Calculated properties

Pd2AgRbF6 [#155], transition: Néel | r²SCAN linear response, Monte Carlo | antiferromagnetic ordering temperature T_N from linear-response exchange parameters: 628 K
PbAs2O6 [#162] | DFT-r2SCAN | computed E_gap: 2.69 eV
BaHSeI [#186] | r²SCAN+rVV10 | net spin moment: 0.00 μB/atom
In4Au4K [#97] | DFT-r2SCAN | heat of formation: -0.31 eV/atom